First-principles data

[HSE06 + SOC] K2CN2 (#12), hole-type charge carriers: maximum PF/τ at 300 K = 18 ×10¹⁰ W/(m K² s), maximum PF/τ at 600 K = 29 ×10¹⁰ W/(m K² s), maximum PF/τ at 900 K = 31 ×10¹⁰ W/(m K² s)